compound	symmetry	case	theory	remark	result
Rb₂PdS₂	Immm, orthorhombic	+1% axial strain in the [100] direction	PBEsol+DMFT	-	largest screened d-shell local moment in the paramagnetic phase 0.008 μB; max. instantaneous d moment 0.789 μB
Nb3Co2Al3	P-62m	on the lattice of Nb3Co2In3	PBEsol+DMFT	-	largest screened d-shell local moment in the paramagnetic phase 0.513 μB; max. instantaneous d moment 1.770 μB; ratio of the quasiparticle effective mass to the band mass 1.573
Hf₃Sc₃CoSb₂	P6̄2m, hexagonal	-	PBEsol+DMFT	-	largest screened d-shell local moment in the paramagnetic phase 0.182 μB; max. instantaneous d moment 1.457 μB; ratio of the quasiparticle effective mass to the band mass 1.048
MnIr5	-	(010) film, about 11 Å thick, with Rh for the outermost Ir	PBEsol+DMFT	-	largest screened d-shell local moment in the paramagnetic phase 2.332 μB; max. instantaneous d moment 2.919 μB
tetragonal Nb₄N₃	-	-	PBEsol+DMFT	-	largest screened d-shell local moment in the paramagnetic phase 0.072 μB; max. instantaneous d moment 1.631 μB; ratio of the quasiparticle effective mass to the band mass 1.100
KCdCrBr6	P312	-1% biaxial strain in the (0001) plane	PBEsol+DMFT	-	largest screened d-shell local moment in the paramagnetic phase 3.158 μB; max. instantaneous d moment 3.328 μB
Fe₅Co	Cmmm, orthorhombic	-	PBEsol+DMFT	-	largest screened d-shell local moment in the paramagnetic phase 2.002 μB; max. instantaneous d moment 2.463 μB
TaNi4P2	P42/mnm	(001) surface, 7.0 Å film	PBEsol+DMFT	-	largest screened d-shell local moment in the paramagnetic phase 0.118 μB; max. instantaneous d moment 0.995 μB; ratio of the quasiparticle effective mass to the band mass 1.389
Mn₂Pt₂PdNi	P4mm, tetragonal	-	PBEsol+DMFT	-	largest screened d-shell local moment in the paramagnetic phase 3.905 μB; max. instantaneous d moment 4.010 μB
MgCo₃Al₂	-	(110) slab, ca. 8 Å thick, outermost aluminum exchanged for gallium	PBEsol+DMFT	-	largest screened d-shell local moment in the paramagnetic phase 0.692 μB; max. instantaneous d moment 1.456 μB; ratio of the quasiparticle effective mass to the band mass 1.958
SrCu₂BiF₈	P1̄, triclinic	same cell size and shape as SrAg₂BiF₈	PBEsol+DMFT	-	largest screened d-shell local moment in the paramagnetic phase 0.948 μB; max. instantaneous d moment 0.988 μB
TiO	F-43m	-	PBEsol+DMFT	-	largest screened d-shell local moment in the paramagnetic phase 0.350 μB; max. instantaneous d moment 1.517 μB; ratio of the quasiparticle effective mass to the band mass 1.418
RhNiAg₄	Pmmm, orthorhombic	same cell size and shape as RhPdAg₄	PBEsol+DMFT	-	largest screened d-shell local moment in the paramagnetic phase 0.679 μB; max. instantaneous d moment 1.177 μB
Ca2Ni4ZnP3	P-4m2	-	PBEsol+DMFT	-	largest screened d-shell local moment in the paramagnetic phase 0.093 μB; max. instantaneous d moment 0.986 μB
CrAl4	I4/m	-	PBEsol+DMFT	-	largest screened d-shell local moment in the paramagnetic phase 0.744 μB; max. instantaneous d moment 2.089 μB; ratio of the quasiparticle effective mass to the band mass 1.688
CuP₂MoSe₆	C2/m, monoclinic	-	PBEsol+DMFT	-	largest screened d-shell local moment in the paramagnetic phase 0.428 μB; max. instantaneous d moment 1.785 μB; ratio of the quasiparticle effective mass to the band mass 1.282
C₁₀H₈Br₂F₂Sb₂Pd	P1̄, triclinic	-	PBEsol+DMFT	-	largest screened d-shell local moment in the paramagnetic phase 0.337 μB; max. instantaneous d moment 0.972 μB; ratio of the quasiparticle effective mass to the band mass 1.280
Fe₃PtNi₄	I4/mmm, tetragonal	-	PBEsol+DMFT	-	largest screened d-shell local moment in the paramagnetic phase 2.451 μB; max. instantaneous d moment 2.708 μB
MnGeCl₄	C2/m, monoclinic	2D sheet, 1L	PBEsol+DMFT	-	largest screened d-shell local moment in the paramagnetic phase 4.871 μB; max. instantaneous d moment 4.884 μB
CsCl-type MnPd	-	+1.2% (001) biaxial strain	PBEsol+DMFT	not the ground state	largest screened d-shell local moment in the paramagnetic phase 3.928 μB; max. instantaneous d moment 4.011 μB
Mn₂ReAl₅	Amm2, orthorhombic	-	PBEsol+DMFT	-	largest screened d-shell local moment in the paramagnetic phase 2.570 μB; max. instantaneous d moment 2.941 μB
Sr2FeO3H	Immm	-	PBEsol+DMFT	-	largest screened d-shell local moment in the paramagnetic phase 4.518 μB; max. instantaneous d moment 4.560 μB
MnPdP	P6̄2m, hexagonal	-	PBEsol+DMFT	not the ground state	largest screened d-shell local moment in the paramagnetic phase 3.519 μB; max. instantaneous d moment 3.677 μB
Hf2VSe4Te2	C2/m	-	PBEsol+DMFT	-	largest screened d-shell local moment in the paramagnetic phase 1.789 μB; max. instantaneous d moment 2.336 μB; ratio of the quasiparticle effective mass to the band mass 2.669